First-principles data

compound; space group; method; result
Mo2WTa2S10; Cm, #8; r2SCAN+D3(BJ); "unit-cell volume (30 atoms) 550.3 Å³; volume per atom 18.34 Å³"
Ti2NbMo2Cu3; P4/mmm; r2SCAN; "unit-cell volume (Z = 1) 117.1 Å³; volume per atom 14.64 Å³"
Mg2Pt9Au; P4/mmm; r2SCAN; "unit-cell volume (12 atoms) 184.4 Å³; volume per atom 15.37 Å³"
ThSnI6; P-31c; r2SCAN+rVV10; "unit-cell volume 694.9 Å³; number of atoms in the cell 16"
Ni2LiO4; P2/m, #10; r2SCAN; "unit-cell volume 65.94 Å³; number of atoms in the cell 7; volume per atom 9.420 Å³"
TiWC2; P-6m2; r2SCAN; "unit-cell volume 84.26 Å³; number of formula units Z 2"
α-quartz GeO2; P3221; LDA; unit-cell volume (Z = 3) 116.2 Å³
SnCdPb2Te4; R3m, #160; HSE06; "unit-cell volume (hexagonal axes) 773.8 Å³; number of atoms in the cell 24"
La3MnBi5; P63/mcm; r2SCAN; "unit-cell volume 546.1 Å³; number of formula units Z 2"
α-zirconium; -; PW91; "unit-cell volume 46.68 Å³; number of atoms in the cell 2"
NiCu2Mo; P4/mmm, #123; SOGGA; "unit-cell volume 49.01 Å³; number of formula units Z 1"
Al4Cu2Ni3Pt; P3m1, #156; PBEsol; "unit-cell volume 136.2 Å³; number of formula units Z 1"
A15 Ta3Ge; -; PBE; "unit-cell volume 138.7 Å³; number of formula units Z 2"
TiPbRa2O6; Fm-3m, #225; r2SCAN; "unit-cell volume 585.6 Å³; number of formula units Z 4; volume per atom 14.64 Å³"
Ni25Si9; P-3, #147; r2SCAN; unit-cell volume (34 atoms) 361.8 Å³
W2C; Pbcn; r2SCAN; "unit-cell volume 150.0 Å³; number of formula units Z 4; volume per atom 12.50 Å³"
BiPb; P-6m2, #187; rSCAN; "unit-cell volume 62.79 Å³; number of atoms in the cell 2; volume per atom 31.40 Å³"
NbIr; P4/mmm; AM05; unit-cell volume (2 atoms) 30.92 Å³
wurtzite indium(III) antimonide; -; LDA; "unit-cell volume 135.9 Å³; number of atoms in the cell 4"
NbPO5 (niobium oxide phosphate); C2/c, #15; r2SCAN; unit-cell volume (Z = 4) 355.5 Å³
NbTaCN; Pmm2, #25; PBE; "unit-cell volume 89.94 Å³; number of atoms in the cell 8"
Y5In2As; Amm2; r2SCAN; "unit-cell volume 885.8 Å³; number of formula units Z 4"
Mg4CaBaP4; Cmme, #67; r2SCAN; unit-cell volume (40 atoms) 914.0 Å³
La2OS2; P4/nmm, #129; r2SCAN+D3(BJ); "unit-cell volume 239.5 Å³; number of atoms in the cell 10"